{"formula": "CdZnTe2", "sg": "P-4m2", "case": "interstitial Te", "xc": "r2SCAN+rVV10 with HSE06 band edges", "number of unpaired spins in charge state +1": 1, "number of unpaired spins in charge state 0": 0.00}
{"formula": "GeSiS4", "sg": "I-4", "case": "Dy on Ge's site", "xc": "r2SCAN with HSE06 band edges", "remark": "further charges may be stable; 4f levels left out", "transition level ε(-/3+) measured from the VBM [eV]": 0.94, "transition level ε(-/3+) measured down from the CBM [eV]": 2.64}
{"formula": "NiPtW2", "sg": "Pmm2", "xc": "MS-B86bl", "electronic DOS in a window of about ±0.2 eV centered on the Fermi energy [states/eV per atom]": 0.677, "avg. Fermi velocity v_F [10⁵ m/s]": 3.712}
{"formula": "Br6CsRbTi", "sg": "P312", "xc": "r2SCAN+rVV10", "m_e* (DOS) [m0]": 9.4, "effective density of states at the conduction band edge at 300 K [cm^-3]": 7.3e+20, "energy separation to the next conduction band [eV]": 0.00, "hole mass [m0]": 11, "hole density-of-states effective mass [m0]": 20, "effective density of states in the valence band at 300 K [cm^-3]": 2.2e+21}
{"formula": "La8Ag2Zn", "sg": "C2/m", "xc": "r2SCAN", "spectral width of the hyperbolic regime [eV]": 0.00, "avg. Im ε_inter for λ from 800 to 2500 nm": 52}
{"formula": "Ag9Pd3Sr", "sg": "C2/m", "xc": "r2SCAN", "average volume per atom [Å³ per atom]": 18.6}
{"formula": "InO12P2STa", "sg": "Cc", "case": "self-trapped electron", "xc": "r2SCAN", "polaron self-trapping energy [eV]": 0.93, "level depth from the CBM (E_CBM − E) [eV]": 1.98, "strain energy of the distorted lattice [eV]": 1.05}
{"formula": "Hf4Ir3Pd", "sg": "Pm", "xc": "r2SCAN", "ε_2 at 0.5 eV excluding the intraband (Drude) term": 71, "ε_2 at 0.75 eV excluding the intraband (Drude) term": 43, "ε_2 at 1 eV excluding the intraband (Drude) term": 30, "ε_2 at 1.25 eV excluding the intraband (Drude) term": 23, "ε_2 at 1.5 eV excluding the intraband (Drude) term": 20, "ε_2 at 2 eV excluding the intraband (Drude) term": 16}
{"formula": "Cu3MgO4", "sg": "Pmm2", "xc": "r2SCAN+U", "convex hull distance ΔE_hull [meV per atom]": 39, "calculated density [g cm⁻³]": 5.83}
{"formula": "C2H12MoN6O4", "sg": "P2_1/m", "xc": "r2SCAN+rVV10", "m_e* (DOS) [m0]": 17, "effective density of states at the conduction band edge at 300 K [cm^-3]": 1.8e+21, "energy separation to the next conduction band [eV]": 0.00, "hole mass [m0]": 4.5, "hole density-of-states effective mass [m0]": 7.7, "effective density of states in the valence band at 300 K [cm^-3]": 5.4e+20}
{"formula": "Au4Pd2Sc3(112) surface", "sg": "I4/mmm", "xc": "r2SCAN", "vacuum work function [eV]": 3.90}
{"formula": "SSeSn", "sg": "C2/m", "xc": "r2SCAN+rVV10", "modulus of elasticity in shear [GPa]": 19.8, "elastic modulus (E) [GPa]": 49.3, "Poisson's ratio (μ)": 0.25, "calculated density [g cm⁻³]": 5.07, "K [GPa]": 23.6, "universal anisotropy factor A_U": 6.1}
{"formula": "BiCuSr", "sg": "P-6m2", "xc": "r2SCAN+rVV10", "formation energy from the elements [eV per atom]": -0.60}
{"formula": "FO3SbSe", "sg": "P2_1/m", "xc": "HSE06", "calculated energy band gap [eV]": 4.81}
{"formula": "B2 IrAl", "sg": "Pm-3m", "case": "electrons", "xc": "HSE06+SOC", "max. power factor/τ (T = 300 K) [×10¹⁰ W/(m K² s)]": 0.30, "max. power factor/τ (T = 600 K) [×10¹⁰ W/(m K² s)]": 1.5, "max. power factor/τ (T = 900 K) [×10¹⁰ W/(m K² s)]": 4.0}
{"formula": "Ag2F4Pd", "sg": "I4/mmm", "xc": "r2SCAN", "average Bader volume per Ag atom [Å^3]": 17.5, "average Bader volume per Pd atom [Å^3]": 18.7, "average Bader volume per F atom [Å^3]": 12.7}
{"formula": "Ag2AuLa6", "sg": "P-3m1", "xc": "r2SCAN", "N(E_F) [per eV per atom]": 0.92}
{"formula": "AlMg2Y3", "sg": "P-3m1", "xc": "HSE06", "lowest optical-branch frequency at the BZ center (negative for an imaginary mode) [cm^-1]": 95.87}
{"formula": "amorphous 52.4GeO2·19Nb2O5·28.6SiO2", "xc": "r2SCAN+rVV10", "remark": "a learned potential made the glass; the cells have voids", "amorphous limit of thermal conductivity (Cahill–Pohl) at 300 K [W m⁻¹ K⁻¹]": 0.75, "Cahill minimum lattice thermal conductivity κ_min at high temperature [W m⁻¹ K⁻¹]": 0.81, "longitudinal speed of sound [km s⁻¹]": 4.20, "transverse acoustic velocity [km s⁻¹]": 2.46}
{"formula": "GeMnO3", "sg": "R3c", "xc": "r2SCAN", "remark": "not an altermagnet", "degree of spin polarisation of a current flowing in the best direction [%]": 0.00, "maximal altermagnetic spin-splitting energy [eV]": 0.00, "mean altermagnetic band splitting [eV]": 0.000}
{"formula": "PdSb2", "sg": "Pnnm", "xc": "r2SCAN", "CIELAB lightness": 84, "a*": -3, "b* value": 1, "CIELAB chroma": 3}
{"formula": "Al6Cu6La", "sg": "Immm", "xc": "r2SCAN", "N(E_F) [per eV per atom]": 0.25}
{"formula": "GeNbRh2", "sg": "I4/mmm", "xc": "r2SCAN", "absorption cross section per particle volume (C_abs/V) for a small sphere immersed in water, 400 to 700 nm [μm²/μm³]": 8.8, "absorption cross section per particle volume (C_abs/V) for a small sphere immersed in water, 700 to 1350 nm [μm²/μm³]": 4.4}
{"formula": "Cu2NiO4", "sg": "I4_1/a", "xc": "r2SCAN+U shifted to the HSE06 gap", "calculated absorption onset energy minus bandgap [eV]": 0.31, "direct optical absorption onset E_onset at 10 μm⁻¹ [eV]": 2.04, "α_dir(589 nm) [per μm]": 33, "ideal PCE at 0.5 μm absorber thickness (direct transitions only) [%]": 18.1}
{"formula": "Cs2KMn(CN)6", "sg": "P21/c", "xc": "r2SCAN", "Curie-Weiss temperature θ_CW [K]": 0.49}
{"formula": "Cl6KTl2U", "sg": "C2/m", "xc": "r2SCAN+U", "on-site magnetic moment m_U [μ_B]": 2.71}
{"formula": "Ag5Ga7Y", "sg": "Imm2", "xc": "r2SCAN", "CIELAB lightness": 86, "a*": 1, "b* value": 1, "CIELAB chroma": 2}
{"formula": "La2N3Ni", "sg": "Immm", "xc": "r2SCAN", "maximum local magnetic moment [μ_B]": 0.41, "μ_0M [T]": 0.13, "absolute spin polarisation at the Fermi level [%]": 82, "energy advantage of parallel spin alignment over the best alternative arrangement [meV per magnetic atom]": 11}
{"formula": "Fd-3m Si(110) on P63/mmc YSF(10-10)", "xc": "r2SCAN+rVV10 with HSE06 band edges", "VBO (film relative to the substrate) [eV]": 2.27, "CBO (film relative to the substrate) [eV]": -0.147}
{"formula": "NiPdPt2", "sg": "R-3m", "xc": "r2SCAN", "principal EFG component V_zz at the Ni site [×10²¹ V/m²]": -1.31, "quadrupole asymmetry parameter for nickel": 0.00, "absolute value of the nuclear quadrupole coupling constant of nickel [MHz]": 5.14, "highest NQR transition frequency for Ni [MHz]": 2.57, "principal EFG component V_zz at the Pd site [×10²¹ V/m²]": -2.83, "quadrupole asymmetry parameter for palladium": 0.00}
{"formula": "MgO", "sg": "Fm-3m", "case": "Ga on Mg's site next to Na on Mg's site", "xc": "HSE06", "remark": "shallow levels aren't counted", "highest stable charge state q_max [e]": 0, "lowest stable q [e]": -2}
{"formula": "Al2O3", "sg": "Cm", "lab value": "Al2O3 (hexagonal, R-3c): density 3.99 g/cm³ (298 K); Al2O3 (phase not stated): cohesive energy 728.32 kcal/mol, or 6.3166 eV per atom (0 K)", "xc": "r2SCAN", "calculated density [g cm⁻³]": 3.35, "E_hull (compound itself excluded from the hull) [meV per atom]": 41, "cohesive energy per atom [eV per atom]": 6.41}